{"compound": "RbLi3Se2", "space_group": "C2/m", "method": "r2SCAN", "Rb 4p PDOS per atom integrated over occupied states": 6.0, "centroid of the occupied Rb 4p PDOS (E_VBM = 0) [eV]": -10.56, "Se 4p PDOS per atom integrated over occupied states": 5.4, "centroid of the occupied Se 4p PDOS (E_VBM = 0) [eV]": -1.17}
{"compound": "Ir₃MgNb₂Sb₃", "space_group": "Cc", "method": "r2SCAN", "Sb 5p PDOS per atom integrated over occupied states": 3.6, "centroid of the occupied Sb 5p PDOS (E_VBM = 0) [eV]": -3.81}
{"compound": "Zn7Ga12Al", "space_group": "R-3", "method": "r2SCAN", "Zn 3d PDOS per atom integrated over occupied states": 9.9, "Zn 3d-band center vs. E_F (occupied states) [eV]": -7.86, "Ga 4s PDOS per atom integrated over occupied states": 1.3, "Ga 4s-band center vs. E_F (occupied states) [eV]": -5.90, "Ga 4p PDOS per atom integrated over occupied states": 2.2, "Ga 4p-band center vs. E_F (occupied states) [eV]": -4.01}
{"compound": "C12H13F3N2O4", "space_group": "P21", "method": "r²SCAN+rVV10", "N 2p PDOS per atom integrated over occupied states": 3.7, "centroid of the occupied N 2p PDOS (E_VBM = 0) [eV]": -5.79, "F 2p PDOS per atom integrated over occupied states": 5.1, "centroid of the occupied F 2p PDOS (E_VBM = 0) [eV]": -5.67}
{"compound": "C₉H₁₃NO₃", "space_group": "P1̄", "method": "r²SCAN+rVV10", "C 2p PDOS per atom integrated over occupied states": 2.7, "centroid of the occupied C 2p PDOS (E_VBM = 0) [eV]": -4.70, "H 1s PDOS per atom integrated over occupied states": 0.7, "centroid of the occupied H 1s PDOS (E_VBM = 0) [eV]": -5.02, "O 2p PDOS per atom integrated over occupied states": 4.7, "centroid of the occupied O 2p PDOS (E_VBM = 0) [eV]": -3.38}
{"compound": "Rh₃ScSi₇", "space_group": "R3̄c", "method": "r2SCAN", "Sc 3d PDOS per atom integrated over occupied states": 1.8, "Sc 3d-band center vs. E_F (occupied states) [eV]": -3.16, "Rh 4d PDOS per atom integrated over occupied states": 8.3, "Rh 4d-band center vs. E_F (occupied states) [eV]": -4.44, "Si 3p PDOS per atom integrated over occupied states": 2.7, "Si 3p-band center vs. E_F (occupied states) [eV]": -5.18}
{"compound": "Sr2Mg3GaSn4", "space_group": "P-4m2", "method": "r2SCAN", "Sn 5p PDOS per atom integrated over occupied states": 3.7, "Sn 5p-band center vs. E_F (occupied states) [eV]": -2.43}
{"compound": "CsRb2AuO2", "space_group": "Pnma", "method": "r²SCAN+rVV10", "Cs 5p PDOS per atom integrated over occupied states": 5.9, "centroid of the occupied Cs 5p PDOS (E_VBM = 0) [eV]": -9.13, "Rb 4p PDOS per atom integrated over occupied states": 5.9, "centroid of the occupied Rb 4p PDOS (E_VBM = 0) [eV]": -10.94, "Au 5d PDOS per atom integrated over occupied states": 9.4, "centroid of the occupied Au 5d PDOS (E_VBM = 0) [eV]": -3.42}